| Compound | Symmetry | Functional | Result |
|---|---|---|---|
| tetragonal PuPd2Au4 | I4/mmm | r²SCAN | convex hull distance ΔE_hull 0.0 meV/atom; atomisation energy per atom 4.02 eV atom⁻¹; density of states at the Fermi level 0.67 per eV per atom; band value of the electronic specific heat coefficient 11.13 mJ/(mol K²); density 15.71 g/cm^3; ΔH_f (incl. SOC) -0.423 eV atom⁻¹ |
| La2ScGe2 | P4/mbm | r²SCAN | convex hull distance ΔE_hull 61 meV/atom; atomisation energy per atom 4.81 eV atom⁻¹; density of states at the Fermi level 0.53 per eV per atom; band value of the electronic specific heat coefficient 6.25 mJ/(mol K²); density 5.92 g/cm^3 |
| orthorhombic Zr3GaN | Cmcm | r²SCAN | convex hull distance ΔE_hull 0.0 meV/atom; atomisation energy per atom 6.13 eV atom⁻¹; density of states at the Fermi level 0.52 per eV per atom; band value of the electronic specific heat coefficient 6.15 mJ/(mol K²); density 6.92 g/cm^3 |
| orthorhombic Sr2CaPd2 | Immm | r²SCAN | convex hull distance ΔE_hull 42 meV/atom; atomisation energy per atom 3.30 eV atom⁻¹; density of states at the Fermi level 0.44 per eV per atom; band value of the electronic specific heat coefficient 5.15 mJ/(mol K²); density 4.84 g/cm^3 |
| orthorhombic KNiUSe3 | Cmcm | r2SCAN+rVV10 | convex hull distance ΔE_hull 0.0 meV/atom; atomisation energy per atom 4.59 eV atom⁻¹; density of states at the Fermi level 0.34 per eV per atom; band value of the electronic specific heat coefficient 4.86 mJ/(mol K²); density 6.26 g/cm^3; ΔH_f (incl. SOC) -1.269 eV atom⁻¹ |
| monoclinic LaY4As5 | C2/m | r2SCAN+rVV10 | convex hull distance ΔE_hull 14 meV/atom; atomisation energy per atom 5.51 eV atom⁻¹; density of states at the Fermi level 0.07 per eV per atom; band value of the electronic specific heat coefficient 1.7 mJ/(mol K²); density 5.67 g/cm^3 |
| tetragonal CaZnBi2 | P4/nmm | r2SCAN+rVV10 | convex hull distance ΔE_hull 39 meV/atom; atomisation energy per atom 2.71 eV atom⁻¹; density of states at the Fermi level 0.17 per eV per atom; band value of the electronic specific heat coefficient 1.60 mJ/(mol K²); density 8.03 g/cm^3; ΔH_f (incl. SOC) -0.447 eV atom⁻¹ |
| orthorhombic HfZr2Cu4Si4 | Immm | r²SCAN | convex hull distance ΔE_hull 13 meV/atom; atomisation energy per atom 5.31 eV atom⁻¹; density of states at the Fermi level 0.43 per eV per atom; band value of the electronic specific heat coefficient 11.2 mJ/(mol K²); density 7.45 g/cm^3; ΔH_f (incl. SOC) -0.584 eV atom⁻¹ |
| tetragonal Fr3Ag2Br7 | I4/mmm | r2SCAN+rVV10 | convex hull distance ΔE_hull 9 meV/atom; density of states at the Fermi level 0.19 per eV per atom; band value of the electronic specific heat coefficient 5.5 mJ/(mol K²); density 5.74 g/cm^3; ΔH_f (incl. SOC) -1.222 eV atom⁻¹ |
| triclinic Pd4Cu5Al | P-1 | r²SCAN | convex hull distance ΔE_hull 30 meV/atom; atomisation energy per atom 4.26 eV atom⁻¹; density of states at the Fermi level 0.26 per eV per atom; band value of the electronic specific heat coefficient 6.1 mJ/(mol K²); density 9.80 g/cm^3 |
| orthorhombic Y5Au2Te2 | Cmce | r2SCAN+rVV10 | convex hull distance ΔE_hull 0.0 meV/atom; atomisation energy per atom 4.97 eV atom⁻¹; density of states at the Fermi level 0.66 per eV per atom; band value of the electronic specific heat coefficient 14.04 mJ/(mol K²); density 7.52 g/cm^3; ΔH_f (incl. SOC) -1.183 eV atom⁻¹ |
| Sr2Ir4ZnSb3 | P-4m2 | r²SCAN | convex hull distance ΔE_hull 27 meV/atom; atomisation energy per atom 4.68 eV atom⁻¹; density of states at the Fermi level 0.57 per eV per atom; band value of the electronic specific heat coefficient 13.5 mJ/(mol K²); density 10.81 g/cm^3; ΔH_f (incl. SOC) -0.540 eV atom⁻¹ |
| monoclinic Tl3Pu2Br8 | C2/m | r2SCAN+U | convex hull distance ΔE_hull 72 meV/atom; density of states at the Fermi level 0.41 per eV per atom; band value of the electronic specific heat coefficient 12.5 mJ/(mol K²); density 5.63 g/cm^3; density of states at the Fermi energy including spin-orbit interaction 0.43 per eV per atom |
| triclinic Ag3Ga2Sn2 | P-1 | r²SCAN | convex hull distance ΔE_hull 132 meV/atom; atomisation energy per atom 2.85 eV atom⁻¹; density of states at the Fermi level 0.33 per eV per atom; band value of the electronic specific heat coefficient 5.46 mJ/(mol K²); density 7.86 g/cm^3; ΔH_f (incl. SOC) 0.125 eV atom⁻¹ |
| orthorhombic Ti4TaB6 | Cmmm | r²SCAN | convex hull distance ΔE_hull 41 meV/atom; atomisation energy per atom 6.73 eV atom⁻¹; density of states at the Fermi level 0.41 per eV per atom; band value of the electronic specific heat coefficient 10.6 mJ/(mol K²); density 6.52 g/cm^3; ΔH_f (incl. SOC) -0.921 eV atom⁻¹ |
| orthorhombic TiPd8Al2 | Immm | r²SCAN | convex hull distance ΔE_hull 44 meV/atom; atomisation energy per atom 4.72 eV atom⁻¹; density of states at the Fermi level 0.42 per eV per atom; band value of the electronic specific heat coefficient 10.8 mJ/(mol K²); density 9.62 g/cm^3 |
| hexagonal TiSb | P63/mmc | r²SCAN | convex hull distance ΔE_hull 57 meV/atom; atomisation energy per atom 4.12 eV atom⁻¹; density of states at the Fermi level 0.49 per eV per atom; band value of the electronic specific heat coefficient 2.32 mJ/(mol K²); density 6.45 g/cm^3; ΔH_f (incl. SOC) -0.510 eV atom⁻¹ |
| Pd4In | C2/m | r²SCAN | convex hull distance ΔE_hull 48 meV/atom; atomisation energy per atom 4.13 eV atom⁻¹; density of states at the Fermi level 0.36 per eV per atom; band value of the electronic specific heat coefficient 4.30 mJ/(mol K²); density 11.29 g/cm^3 |
| monoclinic Ti2CuZn8 | C2/m | r²SCAN | convex hull distance ΔE_hull 82 meV/atom; atomisation energy per atom 2.39 eV atom⁻¹; density of states at the Fermi level 0.33 per eV per atom; band value of the electronic specific heat coefficient 8.7 mJ/(mol K²); density 7.21 g/cm^3 |
| La2Pd5Zn | I4mm | r²SCAN | convex hull distance ΔE_hull 100 meV/atom; atomisation energy per atom 4.46 eV atom⁻¹; density of states at the Fermi level 0.59 per eV per atom; band value of the electronic specific heat coefficient 11.12 mJ/(mol K²); density 9.01 g/cm^3 |
| tetragonal Ti5Pd | P4/mmm | r²SCAN | convex hull distance ΔE_hull 53 meV/atom; atomisation energy per atom 4.76 eV atom⁻¹; density of states at the Fermi level 1.16 per eV per atom; band value of the electronic specific heat coefficient 16.32 mJ/(mol K²); density 5.72 g/cm^3 |
| orthorhombic ScMg2Pd2Ga | Pmc21 | r²SCAN | convex hull distance ΔE_hull 55 meV/atom; atomisation energy per atom 3.74 eV atom⁻¹; density of states at the Fermi level 0.45 per eV per atom; band value of the electronic specific heat coefficient 6.36 mJ/(mol K²); density 5.80 g/cm^3 |
| orthorhombic ScMn2SiC | Cmcm | r²SCAN | convex hull distance ΔE_hull 28 meV/atom; atomisation energy per atom 5.00 eV atom⁻¹; density of states at the Fermi level 0.41 per eV per atom; band value of the electronic specific heat coefficient 4.80 mJ/(mol K²); density 5.07 g/cm^3 |
| orthorhombic FeCo7 | Fmmm | r²SCAN | convex hull distance ΔE_hull 48 meV/atom; atomisation energy per atom 4.73 eV atom⁻¹; density of states at the Fermi level 0.59 per eV per atom; band value of the electronic specific heat coefficient 11.20 mJ/(mol K²); density 8.88 g/cm^3 |